First-principles data

r2SCAN+rVV10 predicts that Ti5Si3(10-10) grown on PbTe(110) has a closest atomic contact across the interface of 2.62 Å.
SevenNet-l3i5 (machine-learned potential) gives ScLuO2 in R-3m a heat of formation of -2.95 eV per atom.
r2SCAN with hybrid band edges gives amorphous Pr0.9Ti0.1O0.94N0.4 on 4H-SiC (remark: a learned potential made the glass; this method failed a lab check: barrier for electrons; 4f levels left out) a barrier height for electrons going from 4H-SiC to Pr0.9Ti0.1O0.94N0.4 of -0.377 eV.
r2SCAN meta-GGA gives YMgZn in P63/mmc a small-sphere absorption in water over the 400–700 nm range of 16 μm²/μm³ and a small-sphere absorption in water over the 700–1350 nm range of 9.5 μm²/μm³.
PBEsol, with HSE06's band energies gives MgGeP2 in I-42d (carriers: holes) a hole mobility μh along the most favorable axis, calculated with full matrix elements of 440 cm² V⁻¹ s⁻¹, an in-plane hole mobility (ab plane of a tetragonal, trigonal or hexagonal crystal) of 250 cm² V⁻¹ s⁻¹, a μh along c (tetragonal, trigonal or hexagonal) of 440 cm² V⁻¹ s⁻¹, a hole weighted mobility μw (mobility × DOS mass^(3/2)) of 91 cm² V⁻¹ s⁻¹, a hole transport lifetime τtr of 85 fs and an absolute value of the Seebeck coefficient S at p = 10¹⁸ cm⁻³ (p-type, same model) of 340 uV/K.
r2SCAN meta-GGA gives the (010) face of epsilon1-copper germanide (top layer half a layer of Cu, then CuGe) a work function φ of 4.55 eV. When Cu3Ge (Pmmn) is measured, the work function is 4.47 eV (epitaxial film on sapphire, average value, Kelvin probe force microscopy).
r2SCAN meta-GGA gives In3La2Sr in P4/mmm a La–In nearest-neighbor distance of 3.40 Å and a Sr–In nearest-neighbor distance of 3.52 Å.
r2SCAN with spin–orbit coupling predicts that Hf2ON2 in P1 has a spin splitting of the valence band of 22 meV and a conduction-band spin splitting Δc of 0.00 meV.
r2SCAN meta-GGA gives AlGa2Hf in I-4m2 a reflectivity for light of wavelength 450 nm of 59 %, a reflectivity for light of wavelength 550 nm of 51 %, a reflectivity for light of wavelength 633 nm of 47 % and a reflectivity for light of wavelength 650 nm of 47 %.
HSE06 hybrid DFT gives Ti in an interstitial position in h-boron nitride an emission FWHM at room temperature for electron capture in charge state +2 of 0.47 eV.
GGA-PBEsol gives ZnLiCsSe2 in I-4m2 (remark: doubtful) a c-axis lattice thermal conductivity at room temperature of 1.206 W/m·K.
r2SCAN meta-GGA gives IrFe2Zr3 in P4/mmm a mass density of 9.45 g/cm³.